DFT results

Calculations on YNbO2(TeO3)2 (Cmce) with r²SCAN shifted to the HSE06 gap yield a refractive index extrapolated to infinite wavelength of 2.10, an ε_inf of 4.41, a refractive index at a wavelength of 589 nm of 2.16, a long-wavelength refractive-index anisotropy of 0.153, a birefringence Δn at 589 nm of 0.174 and an Abbe number of 27.